First-principles data

Q: What does r²SCAN give for SrPt₃In₃ (No. 59)?
A: The elastic constant (C44) is 22.4 GPa, the elastic constant (C55) is 15.9 GPa and the elastic constant (C66) is 46.0 GPa.

Task: estimate the r2SCAN+U result for Ag2CrH2F8 (C2/m).
Answer: site moments (Ag) -0.25 μB and site moments (Cr) 2.22 μB

Task: estimate the r2SCAN with HSE06 band edges result for vanadium incorporated on the tin sublattice in Cu₂ZnSnS₄ (No. 82) (in the growth that favours it most).
Answer: formation energy with Fermi level at valence band top (charge +1) 0.64 eV, formation energy with Fermi level at valence band top (charge 0) 1.09 eV and formation energy with Fermi level at valence band top (charge -1) 1.90 eV

Q: What does r²SCAN give for ZrF₄ (No. 2)?
A: The highest phonon frequency is 649 cm-1, the highest longitudinal phonon frequency at gamma is 649 cm-1, the mean phonon frequency is 304 cm-1, the Debye temperature of the mean phonon frequency is 583 K, the widest phonon gap is 0 cm-1 and the zero point energy is 56.5 meV/atom.